With r2SCAN meta-GGA, we obtain for Y2Si3O3N4 (P-421m) a conventional cell volume of 282.5 Å³ and a number of atoms in the cell of 24.
Calculations on Sc5AlN6 (P2/m) with r2SCAN meta-GGA yield a conventional cell volume (12 atoms) of 131.6 Å³ and a volume per atom of 10.97 Å³.